First-principles data

compound  space group  case  theory  remark  result  experiment
monoclinic Cu3NiLa4  Pm, #6  -  r2SCAN  -  lightness in the CIE L*a*b* color space 81; a* value 0.00; b* coordinate in CIELAB colour space 5; C*ab 5  -
SrCdGe  Pnma  -  HSE06 + SOC  -  Seebeck tensor component Saa at room temperature without doping 13 μV/K; Seebeck tensor component Saa at 600 K without doping 16 μV/K; Seebeck tensor component Saa at 900 K without doping 24 μV/K; intrinsic Seebeck coefficient along the b axis at room temperature -45 μV/K; intrinsic Seebeck coefficient along the b axis at 600 K -61 μV/K; intrinsic Seebeck coefficient along the b axis at 900 K -62 μV/K  -
NiPt1−xFex (x = 0.5)  P4/mmm, #123  chemically disordered alloy  r2SCAN  -  average Ni–Pt nearest-neighbor distance 2.60 Å; average Ni–Fe nearest-neighbor distance 2.55 Å; ⟨dNN(Pt–Pt)⟩ 2.69 Å; average Pt–Fe nearest-neighbor distance 2.58 Å; ⟨dNN(Fe–Fe)⟩ 2.61 Å  -
orthorhombic Cu8SiSe6  -  substitutional Mg impurity at the Cu site (Mg_Cu), site 2a at 0 0.09 0  r²SCAN with HSE06 band edges  By its imaginary polar vibration the perfect crystal would distort at 0 K, and these numbers are for the undistorted form  (+1/0) donor level above the valence band 1.28 eV; (+1/0) donor level below the conduction band 0.01 eV  -
rhombohedral Cr3GaMg2S8  R-3m, #166  -  r2SCAN  -  maximum local magnetic moment 2.78 Bohr magnetons; magnetization 0.00 T; energy of the lowest non-ferromagnetic order relative to the ferromagnetic state -9 meV per magnetic atom  -
TlVCl3  P63/mmc  -  r²SCAN+U+rVV10 shifted to the HSE06 gap  -  direct-transition absorption onset at α = 1 × 10⁴ cm⁻¹ 3.69 eV; calculated offset of the absorption onset above the band gap 0.18 eV; direct-transition absorption onset at α = 10 × 10⁴ cm⁻¹ 5.00 eV; direct absorption coefficient at 589 nm 0.00 per μm; ideal PCE at 0.5 μm absorber thickness (direct transitions only) 0.6 %  -
orthorhombic ZnMg2CaF8  Cmmm, #65  positive charge carriers (holes)  r²SCAN + SOC  -  maximum PF/τ at room temperature 29 ×10¹⁰ W/(m K² s); maximum PF/τ at 600 K 32 ×10¹⁰ W/(m K² s); maximum PF/τ at 900 K 32 ×10¹⁰ W/(m K² s)  -
tetragonal CuTaMg2  I4/mmm, #139  -  r2SCAN  -  calculated band gap 0.00 eV  -
LaTa7O19  P-6c2  at 300 K  r2SCAN  -  κ-weighted median phonon speed 2.9 km/s  -
trigonal SnCrCsCl6  P312, #149  -  HSE06  -  calculated direct band gap 2.77 eV; calculated Eg (with SOC) 2.75 eV  -
(13-3)-oriented monoclinic lithium tetraiodoindate surface  P21/c, #14  -  r²SCAN+rVV10  -  surface energy γ 0.14 J/m^2  -
La2ScPd4Sb3  C222  Sr substituting for La, 1 in 6  r2SCAN  -  lattice parameter a 6.334 Å; length of lattice vector b 6.336 Å; unit-cell edge length c 11.34 Å; avg. dopant–NN distance (17 neighbors) 3.573 Å; atomic volume change ΔΩ/Ω0 0.233 %  -
Sc3Au4In  P4/mmm  -  r2SCAN  -  heat of formation -0.77 eV atom⁻¹  -
monoclinic C8H6BrNS2  P21, #4  -  r²SCAN+rVV10  -  me* (DOS) 9.2 m0; effective density of states at the conduction band edge at room temperature 7e+20 cm^-3; energy separation between the two lowest conduction bands 0.00 eV; effective mass (holes) 5.5 m0; valence band DOS mass 7.7 m0; 300 K effective density of valence-band states NV 5.4e+20 cm^-3  -
La8CoMn7O24  Pm-3m  -  r²SCAN+U  -  electronic DOS at the Fermi energy 0.077 per eV per atom  -
trigonal CuSi2P3  P31, #144  -  DD-r²SCANH with spin-orbit coupling  -  calculated band gap 0.71 eV  -
hexagonal SnGaNb4C2  P-6m2, #187  -  r2SCAN  -  unscreened Drude plasma frequency ħω_p 4.82 eV; smallest principal value of unscreened ħω_p 2.61 eV; ħω of the lowest plasmon 18.16 eV; solar absorptance of an opaque sample 43 %; fraction of daylight transmitted by a 10-nm-thick film 25 %; spectral width of the hyperbolic regime 0.00 eV  -
monoclinic Bi4Sc2Ba3  C2/m, #12  -  r²SCAN+rVV10  -  calculated min. direct gap (incl. SOC) 0.58 eV  -
paraelectric barium aluminate  -  +3% uniaxial strain along [0001], other dimensions held  HSE06+BSE  -  real part of the complex refractive index at 589 nm with excitonic effects 1.790  unstrained BaAl2O4 (P63): refractive index 1.683 (at 589 nm)
tetragonal NiVSrAs2  I-4m2, #119  -  r2SCAN  -  lattice parameter a 3.973 Å; unit-cell edge length c 12.51 Å  -
Cs3RbNp2Te6  C2/m  237Np Mössbauer spectrum  r²SCAN+rVV10  -  δ(Np) relative to NpAl2 5 mm/s  -
monoclinic C7H8O2  P21/c, #14  -  r²SCAN+rVV10  -  closest C–H contact distance 1.08 Å; closest C–O contact distance 1.22 Å; NN C–C separation 1.47 Å  -
orthorhombic CaTe3  Aea2, #41  -  HSE06  -  calculated band gap 0.41 eV  -
CaLa2S4  Pnma  -  r²SCAN+rVV10  -  me* (DOS) 0.73 m0; effective density of states at the conduction band edge at room temperature 1.6e+19 cm^-3; energy separation between the two lowest conduction bands 0.18 eV; effective mass (holes) 1.3 m0; valence band DOS mass 2.6 m0; 300 K effective density of valence-band states NV 1e+20 cm^-3  -